| compound | symmetry | theory | result |
|---|---|---|---|
| β-NbH | - | r²SCAN | plasma frequency 5.68 eV; rms Fermi velocity 7.20 ×10⁵ m/s; resistivity times mean free path 11.6 ×10⁻¹⁶ Ω m²; lowest plasma frequency 5.38 eV; highest plasma frequency 5.93 eV; resistivity times mean free path along best axis 10.7 ×10⁻¹⁶ Ω m² |
| CuNi4Hf | F-43m, cubic | r²SCAN | plasma frequency 3.94 eV; rms Fermi velocity 3.51 ×10⁵ m/s; resistivity times mean free path 11.4 ×10⁻¹⁶ Ω m² |
| RuVNbTa | F-43m, cubic | r²SCAN | plasma frequency 4.97 eV; rms Fermi velocity 5.64 ×10⁵ m/s; resistivity times mean free path 11.9 ×10⁻¹⁶ Ω m²; spin polarisation of current -59 % |
| Al3TiHf12 | P4/mmm, tetragonal | r²SCAN | plasma frequency 2.53 eV; rms Fermi velocity 2.30 ×10⁵ m/s; resistivity times mean free path 18.8 ×10⁻¹⁶ Ω m²; lowest plasma frequency 2.11 eV; highest plasma frequency 2.72 eV; resistivity times mean free path along best axis 16.1 ×10⁻¹⁶ Ω m² |
| Ti4AlGe7 | I-4m2 | r²SCAN | plasma frequency 2.31 eV; rms Fermi velocity 3.83 ×10⁵ m/s; resistivity times mean free path 37.2 ×10⁻¹⁶ Ω m²; lowest plasma frequency 1.40 eV; highest plasma frequency 2.65 eV; resistivity times mean free path along best axis 28.4 ×10⁻¹⁶ Ω m² |
| Sc2ZnP | Amm2 | r²SCAN | plasma frequency 3.37 eV; rms Fermi velocity 3.63 ×10⁵ m/s; resistivity times mean free path 16.1 ×10⁻¹⁶ Ω m²; lowest plasma frequency 2.52 eV; highest plasma frequency 4.43 eV; resistivity times mean free path along best axis 9.33 ×10⁻¹⁶ Ω m² |
| YBa2O4 | I4/mmm, tetragonal | r²SCAN | plasma frequency 1.51 eV; rms Fermi velocity 1.62 ×10⁵ m/s; resistivity times mean free path 40.7 ×10⁻¹⁶ Ω m²; lowest plasma frequency 1.10 eV; highest plasma frequency 1.68 eV; resistivity times mean free path along best axis 38.1 ×10⁻¹⁶ Ω m² |
| Au2Ag3Sr | P6/mmm, hexagonal | r²SCAN | plasma frequency 6.64 eV; rms Fermi velocity 10.5 ×10⁵ m/s; resistivity times mean free path 12.2 ×10⁻¹⁶ Ω m²; lowest plasma frequency 5.50 eV; highest plasma frequency 8.48 eV; resistivity times mean free path along best axis 8.33 ×10⁻¹⁶ Ω m² |
| VPd5 | Amm2 | r²SCAN | plasma frequency 2.91 eV; rms Fermi velocity 2.29 ×10⁵ m/s; resistivity times mean free path 16.1 ×10⁻¹⁶ Ω m²; lowest plasma frequency 2.23 eV; highest plasma frequency 3.69 eV; resistivity times mean free path along best axis 11.8 ×10⁻¹⁶ Ω m² |
| Ni2BaSi | Pmmn, orthorhombic | r²SCAN | plasma frequency 3.57 eV; rms Fermi velocity 4.87 ×10⁵ m/s; resistivity times mean free path 20.3 ×10⁻¹⁶ Ω m²; lowest plasma frequency 1.45 eV; highest plasma frequency 4.30 eV; resistivity times mean free path along best axis 14.0 ×10⁻¹⁶ Ω m² |
| PtRhGe4 | C2/c, monoclinic | r²SCAN | plasma frequency 3.76 eV; rms Fermi velocity 5.49 ×10⁵ m/s; resistivity times mean free path 19.9 ×10⁻¹⁶ Ω m²; lowest plasma frequency 3.48 eV; highest plasma frequency 3.97 eV; resistivity times mean free path along best axis 17.4 ×10⁻¹⁶ Ω m² |
| Ag3K4F10 | I4/mmm, tetragonal | r²SCAN | plasma frequency 2.44 eV; rms Fermi velocity 4.05 ×10⁵ m/s; resistivity times mean free path 34.3 ×10⁻¹⁶ Ω m²; lowest plasma frequency 0.09 eV; highest plasma frequency 2.99 eV; resistivity times mean free path along best axis 22.9 ×10⁻¹⁶ Ω m² |